DFT results

Calculations on UIrO6 [R-3] with r²SCAN+U yield a cell volume (hexagonal axes, 24 atoms) of 344.6 Å³.

Calculations on ScAlIr2 [P4/mmm] with PET-OMAD-S (machine-learned potential) yield a unit-cell volume of 58.84 Å³ and a number of atoms in the cell of 4.

Calculations on BaMnAl3 [Pm-3m] with r2SCAN yield a unit cell volume of 107.6 Å³, a number of formula units Z of 1 and a volume per atom of 21.52 Å³.

Calculations on MnRu4Ge3 [I4/mmm] with HSE06 yield a cell volume (16 atoms) of 215.1 Å³ and a volume per atom of 13.44 Å³.

With PBEsol, we obtain for NbTaAl [P63/mmc] a unit cell volume (Z = 2) of 100.6 Å³.

With r²SCAN+rVV10, we obtain for Pd(AsF6)Cl [P1] a volume of the unit cell (9 atoms) of 125.5 Å³.

With r2SCAN, we obtain for CaZrO2 [P63/mmc] a unit cell volume (8 atoms) of 100.5 Å³.

Calculations on Mg2Zn3S5 [R3m] with PBEsol+D3 yield a conventional cell volume (hexagonal axes, 30 atoms) of 611.8 Å³.

Calculations on Au2Sn [I4/mmm] with mBEEF yield a conventional cell volume of 116.6 Å³ and a number of formula units Z of 2.

With PBE+D3(BJ), we obtain for SnSSe [C2/m] a volume of the conventional unit cell of 289.0 Å³ and a number of atoms in the cell of 12.

With r²SCAN+rVV10, we obtain for Cs4HfTe4 [P-43m] a volume of the conventional unit cell of 441.1 Å³, a number of atoms in the cell of 9 and a volume per atom of 49.01 Å³.

Calculations on InI [P4/nmm] with r²SCAN+rVV10 yield a cell volume V (4 atoms) of 146.0 Å³ and a volume per atom of 36.49 Å³.

With r2SCAN, we obtain for CaIn3Bi2 [C2/c] a unit cell volume of 704.4 Å³, a number of atoms in the cell of 24 and a volume per atom of 29.35 Å³.

Calculations on Sn5Ge4Si3 [P3m1] with PBEsol yield a conventional cell volume (Z = 1) of 319.7 Å³ and a volume per atom of 26.64 Å³.

Calculations on CeB4 [P4/mbm] with PBE0 yield a unit-cell volume of 204.2 Å³ and a number of atoms in the cell of 20.

With r2SCAN, we obtain for Sr3CaTc2N6 [P-3m1] a cell volume of 223.7 Å³, a number of formula units Z of 1 and a volume per atom of 18.64 Å³.

Calculations on InGa2P3 [R3] with MACE-MPA-0 (machine-learned potential) yield a cell volume V (hexagonal axes, Z = 6) of 822.1 Å³.

Calculations on PbBiF7 [P21] with r2SCAN yield a cell volume V of 296.1 Å³ and a number of formula units Z of 2.

With PBE+U, we obtain for Ba3CaV4O12 [Pmmm] a volume of the conventional unit cell (20 atoms) of 247.6 Å³.

With PBE, we obtain for Nb6As5P [C2] a unit cell volume of 417.4 Å³, a number of formula units Z of 2 and a volume per atom of 17.39 Å³.

With r2SCAN, we obtain for Ba5B4O10F2 [C2/c] a unit cell volume (84 atoms) of 1264 Å³ and a volume per atom of 15.05 Å³.

Calculations on FeGa [P6/mmm] with TM yield a unit cell volume of 86.65 Å³, a number of atoms in the cell of 6 and a volume per atom of 14.44 Å³.

Calculations on Si5C [I-4m2] with mBEEF yield a cell volume of 195.6 Å³ and a number of atoms in the cell of 12.

Calculations on Cu4In3GaO8 [P-3m1] with r2SCAN yield a volume of the conventional unit cell (16 atoms) of 207.7 Å³ and a volume per atom of 12.98 Å³.

Calculations on Gd3O4 [Pmn21] with r2SCAN yield a cell volume V of 234.6 Å³ and a number of atoms in the cell of 14.

With r2SCAN, we obtain for SrTcAs2 [Imm2] a cell volume (Z = 4) of 358.7 Å³ and a volume per atom of 22.42 Å³.

With PET-OMAD-S (machine-learned potential), we obtain for Ir2CuZn3 [P2/m] a unit cell volume of 78.52 Å³ and a number of formula units Z of 1.

Calculations on LaMoO4 [I41/amd] with r2SCAN yield a cell volume of 389.4 Å³, a number of atoms in the cell of 24 and a volume per atom of 16.23 Å³.

With PBE, we obtain for MgAlSiN3 [Cc] a cell volume V of 258.7 Å³ and a number of atoms in the cell of 24.

Calculations on TaZr2CN2 [Imm2] with HSE06 yield a unit-cell volume of 139.9 Å³ and a number of atoms in the cell of 12.

With r2SCAN, we obtain for CuIn2S3Cl [R-3m] a unit-cell volume (hexagonal axes, Z = 6) of 911.8 Å³.

With PBEsol, we obtain for LiMgRh2Zn2 [P1] a cell volume V of 164.1 Å³ and a number of formula units Z of 2.